DFT results

compound; symmetry; theory; lowest antisite pair formation energy [eV]
RbAg2Te2; P21/m; r²SCAN+rVV10; 1.08